First-principles data

1. NaLiBi2O4 (space group C2): HSE06 calculated least direct gap 2.34 eV